Calculated properties

At the DFT (r2SCAN) level, NiAlAs [F-43m] shows an average Bader volume of Ni of 16.8 Å^3, an average Bader volume of Al of 6.3 Å^3 and an average Bader volume of As of 21.2 Å^3.
According to DFT (r2SCAN), CaLaY2S4 [No. 10] has an average Bader volume of Ca of 13.4 Å^3, an average Bader volume of La of 22.2 Å^3, an average Bader volume of Y of 15.5 Å^3 and an average Bader volume of S of 28.6 Å^3.
At the r2SCAN+U level, FeScF6 [No. 148] shows an average Bader volume of Fe of 7.2 Å^3, an average Bader volume of Sc of 8.2 Å^3 and an average Bader volume of F of 15.6 Å^3.
According to DFT (r2SCAN), Ti3NiPt2Ga2Al [Amm2] has an average Bader volume of Ti of 10.1 Å^3, an average Bader volume of Ni of 17.6 Å^3, an average Bader volume of Pt of 24.1 Å^3, an average Bader volume of Ga of 15.0 Å^3 and an average Bader volume of Al of 8.0 Å^3.
At the r2SCAN+U+rVV10 level, NiSeO2 [No. 5] shows an average Bader volume of Ni of 13.1 Å^3, an average Bader volume of Se of 18.3 Å^3 and an average Bader volume of O of 13.6 Å^3.
At the DFT (r2SCAN) level, RbCuUS3 [Cmcm] shows an average Bader volume of Rb of 27.9 Å^3, an average Bader volume of Cu of 13.6 Å^3, an average Bader volume of U of 19.4 Å^3 and an average Bader volume of S of 30.3 Å^3.
According to DFT (r2SCAN), Na2W2O7 [Cmce] has an average Bader volume of Na of 8.7 Å^3, an average Bader volume of W of 10.6 Å^3 and an average Bader volume of O of 17.0 Å^3.
According to DFT (r2SCAN), Zr4FeCoAs2 [No. 6] has an average Bader volume of Zr of 15.1 Å^3, an average Bader volume of Fe of 18.9 Å^3, an average Bader volume of Co of 18.5 Å^3 and an average Bader volume of As of 22.6 Å^3.
According to DFT (r2SCAN), Sc5Ru4Pd [No. 123] has an average Bader volume of Sc of 10.2 Å^3, an average Bader volume of Ru of 22.9 Å^3 and an average Bader volume of Pd of 23.1 Å^3.
According to r2SCAN+rVV10, FrKI2 [No. 166] has an average Bader volume of Fr of 47.0 Å^3, an average Bader volume of K of 23.6 Å^3 and an average Bader volume of I of 63.5 Å^3.
According to DFT (r2SCAN), Na2HfGe2O7 [P-1] has an average Bader volume of Na of 8.9 Å^3, an average Bader volume of Hf of 9.9 Å^3, an average Bader volume of Ge of 7.9 Å^3 and an average Bader volume of O of 16.5 Å^3.
According to DFT (r2SCAN), La4O4BrCl3 [No. 99] has an average Bader volume of La of 19.2 Å^3, an average Bader volume of O of 12.9 Å^3, an average Bader volume of Br of 31.7 Å^3 and an average Bader volume of Cl of 27.3 Å^3.
At the r2SCAN+rVV10 level, Ta3SBr6Cl [P3m1] shows an average Bader volume of Ta of 13.9 Å^3, an average Bader volume of S of 24.3 Å^3, an average Bader volume of Br of 29.8 Å^3 and an average Bader volume of Cl of 26.0 Å^3.
At the r2SCAN+rVV10 level, PtRhTe6 [No. 148] shows an average Bader volume of Pt of 21.1 Å^3, an average Bader volume of Rh of 17.9 Å^3 and an average Bader volume of Te of 27.0 Å^3.
According to DFT (r2SCAN), cubic double perovskite Sr2InSbO6 has an average Bader volume of Sr of 16.9 Å^3, an average Bader volume of In of 10.4 Å^3, an average Bader volume of Sb of 8.3 Å^3 and an average Bader volume of O of 13.8 Å^3.
At the r2SCAN+U level, plutonium(VI) oxide [No. 221] shows an average Bader volume of Pu of 14.1 Å^3 and an average Bader volume of O of 16.6 Å^3.
At the DFT (r2SCAN) level, Pt4ZnAl3 [No. 139] shows an average Bader volume of Pt of 22.1 Å^3, an average Bader volume of Zn of 10.7 Å^3 and an average Bader volume of Al of 5.1 Å^3.
At the r2SCAN+rVV10 level, KYCdCl6 [No. 163] shows an average Bader volume of K of 21.7 Å^3, an average Bader volume of Y of 13.9 Å^3, an average Bader volume of Cd of 15.8 Å^3 and an average Bader volume of Cl of 34.8 Å^3.
At the r2SCAN+U level, LaAg2CuF8 [No. 2] shows an average Bader volume of Ag of 17.3 Å^3, an average Bader volume of La of 17.7 Å^3, an average Bader volume of Cu of 11.5 Å^3 and an average Bader volume of F of 13.7 Å^3.
At the DFT (r2SCAN) level, MgScHfS4 [No. 74] shows an average Bader volume of Mg of 6.5 Å^3, an average Bader volume of Sc of 10.3 Å^3, an average Bader volume of Hf of 13.0 Å^3 and an average Bader volume of S of 29.9 Å^3.
According to r2SCAN+rVV10, K2TcBr5Cl [No. 107] has an average Bader volume of K of 22.6 Å^3, an average Bader volume of Tc of 13.4 Å^3, an average Bader volume of Br of 35.1 Å^3 and an average Bader volume of Cl of 31.2 Å^3.
At the DFT (r2SCAN) level, PuRh3C [Pm-3m] shows an average Bader volume of Pu of 17.9 Å^3, an average Bader volume of Rh of 15.9 Å^3 and an average Bader volume of C of 7.9 Å^3.
At the DFT (r2SCAN) level, LuHfH4 [No. 123] shows an average Bader volume of Lu of 13.9 Å^3, an average Bader volume of Hf of 14.8 Å^3 and an average Bader volume of H of 6.9 Å^3.
At the r2SCAN+rVV10 level, MgSnTe2 [No. 166] shows an average Bader volume of Mg of 7.1 Å^3, an average Bader volume of Sn of 25.1 Å^3 and an average Bader volume of Te of 42.2 Å^3.
At the DFT (r2SCAN) level, CaAu4ZnIn2 [No. 166] shows an average Bader volume of Ca of 14.0 Å^3, an average Bader volume of Au of 24.9 Å^3, an average Bader volume of Zn of 12.0 Å^3 and an average Bader volume of In of 19.1 Å^3.
According to DFT (r2SCAN), LaYAg [No. 63] has an average Bader volume of La of 27.6 Å^3, an average Bader volume of Y of 26.9 Å^3 and an average Bader volume of Ag of 34.0 Å^3.
At the DFT (r2SCAN) level, In8Ga3Sn4 [No. 115] shows an average Bader volume of In of 25.8 Å^3, an average Bader volume of Ga of 20.6 Å^3 and an average Bader volume of Sn of 28.6 Å^3.
According to DFT (r2SCAN), Cs2Li2B2P4O15 [No. 2] has an average Bader volume of Cs of 37.7 Å^3, an average Bader volume of Li of 3.1 Å^3, an average Bader volume of B of 1.1 Å^3, an average Bader volume of P of 2.9 Å^3 and an average Bader volume of O of 16.4 Å^3.
At the r2SCAN+rVV10 level, Ba6RhO2 [No. 2] shows an average Bader volume of Ba of 51.7 Å^3, an average Bader volume of Rh of 43.3 Å^3 and an average Bader volume of O of 20.8 Å^3.
According to DFT (r2SCAN), CaSc2Mg3 [No. 123] has an average Bader volume of Ca of 17.8 Å^3, an average Bader volume of Sc of 19.4 Å^3 and an average Bader volume of Mg of 32.5 Å^3.
According to DFT (r2SCAN), CaRh2P2 [P-3m1] has an average Bader volume of Ca of 13.1 Å^3, an average Bader volume of Rh of 18.4 Å^3 and an average Bader volume of P of 19.0 Å^3.
At the DFT (r2SCAN) level, RbLi2(OH)3 [P21/m] shows an average Bader volume of Rb of 23.7 Å^3, an average Bader volume of Li of 3.0 Å^3, an average Bader volume of O of 18.0 Å^3 and an average Bader volume of H of 2.4 Å^3.